First-principles data

According to r²SCAN+rVV10, orthorhombic FrRbTe (Pnma) has a main component Vzz of the EFG tensor at Fr of 9.40 ×10²¹ V/m², an asymmetry parameter η of the Fr EFG tensor of 0.45, a main component Vzz of the EFG tensor at Rb of 1.52 ×10²¹ V/m², an asymmetry parameter η of the Rb EFG tensor of 0.95, an abs(CQ) for Rb of 4.90 MHz and a highest Rb NQR frequency of 2.79 MHz.

According to DFT-r2SCAN, orthorhombic CoNiCuGe₂ (Pmma) has a main component Vzz of the EFG tensor at Co of -1.21 ×10²¹ V/m², an asymmetry parameter η of the Co EFG tensor of 0.31, an abs(CQ) for Co of 12.3 MHz, a highest Co NQR frequency of 2.61 MHz, a main component Vzz of the EFG tensor at Ni of -1.01 ×10²¹ V/m² and an asymmetry parameter η of the Ni EFG tensor of 0.86.

At the DFT-r2SCAN level, tetragonal Ba₂Pd₄ZnGe₃ (P-4m2) shows a main component Vzz of the EFG tensor at Ba of 3.36 ×10²¹ V/m², an asymmetry parameter η of the Ba EFG tensor of 0.51, an abs(CQ) for Ba of 19.2 MHz, a highest Ba NQR frequency of 9.98 MHz, a main component Vzz of the EFG tensor at Zn of 4.00 ×10²¹ V/m² and an asymmetry parameter η of the Zn EFG tensor of 0.00.

At the r²SCAN+rVV10 level, monoclinic CeBr₂Cl₂ (P2/c) shows a main component Vzz of the EFG tensor at Cl of -4.60 ×10²¹ V/m², an asymmetry parameter η of the Cl EFG tensor of 0.49, an abs(CQ) for Cl of 9.09 MHz and a highest Cl NQR frequency of 4.73 MHz.